Calculated properties

formula & space group & theory & remark & result \\
\hline
gamma''-iron mononitride & - & DFT-LDA & - & cell volume V (8 atoms) 71.14 Å³ \\
LaIrAl2 & Cmcm & r²SCAN & - & cell volume V (Z = 4) 334.9 Å³; volume per atom 20.93 Å³ \\
monoclinic K3TaO4 & P2/c & r2SCAN+rVV10 & - & cell volume V 252.0 Å³; number of atoms in the cell 16 \\
monoclinic NbW2Ta & P2/m & PET-OMat-S (machine-learned potential) & - & cell volume V 68.32 Å³; number of formula units Z 1 \\
orthorhombic Li3CoC4 & Immm & GGA-PBEsol & doubtful: two programs disagree under PBEsol & cell volume V (Z = 2) 156.3 Å³; volume per atom 9.770 Å³ \\
MgRhCd & Cmcm & DFT-LDA & - & cell volume V 189.7 Å³; number of formula units Z 4 \\
rhombohedral RbScSe2 & R-3m & GGA-PBEsol & - & cell volume V (hexagonal axes) 319.2 Å³; number of formula units Z 3 \\
rhombohedral TaZr3Mo3Al & R3 & PET-OMAD-S (machine-learned potential) & - & cell volume V (hexagonal axes, Z = 3) 428.1 Å³; volume per atom 17.84 Å³ \\
rhombohedral YGa3O6 & R3 & GGA-PBE & - & cell volume V (hexagonal axes) 332.3 Å³; number of formula units Z 3 \\
ScHBrI & P3m1 & r2SCAN+D3(BJ) & - & cell volume V 344.4 Å³; number of atoms in the cell 16 \\
hexagonal CsZn2F5 & P-62m & GGA-PBE & - & cell volume V 137.4 Å³; number of formula units Z 1; volume per atom 17.17 Å³ \\
tetragonal MgLi2SnSe4 & I-4 & PBEsol+SOC & - & cell volume V (Z = 2) 406.5 Å³ \\
hexagonal TiTe (titanium monotelluride) & P-6m2 & r²SCAN & - & cell volume V (2 atoms) 42.49 Å³ \\
VAu2 & Cmcm & HSE & - & cell volume V (12 atoms) 204.4 Å³ \\
rhombohedral Ba2Hf5Be12 & R-3m & r²SCAN & - & cell volume V (hexagonal axes, Z = 3) 944.5 Å³ \\
monoclinic Cd3InGa2P3Se3 & Cm & rMS-RPBEl & - & cell volume V 614.3 Å³; number of formula units Z 2; volume per atom 25.59 Å³ \\
monoclinic KCuU2V2O12 & Pc & r²SCAN & - & cell volume V (Z = 2) 609.5 Å³; volume per atom 16.93 Å³ \\
monoclinic La4S5O & Cm & MACE-MPA-0+D3(BJ) (machine-learned potential) & - & cell volume V (Z = 2) 495.8 Å³ \\
tetragonal RbIn4P2 & I4/mmm & GGA-PBEsol & - & cell volume V 433.2 Å³; number of atoms in the cell 14 \\
orthorhombic SrRuO3 (SRO) & Cmcm & vdW-DF-C09 & - & cell volume V (Z = 4) 239.3 Å³ \\
monoclinic Y4PAsBi2 & P2/m & rev-vdW-DF2 & - & cell volume V 217.7 Å³; number of formula units Z 1 \\
CaHgO2 & R-3m & r2SCANh & - & cell volume V (hexagonal axes, 12 atoms) 206.0 Å³ \\
monoclinic Sn5Se6 & C2/m & r2SCAN+rVV10 & - & cell volume V (Z = 2) 594.9 Å³ \\
trigonal TiMoNbO6 & P-31c & GGA-PBEsol & not the ground state & cell volume V 195.8 Å³; number of formula units Z 2 \\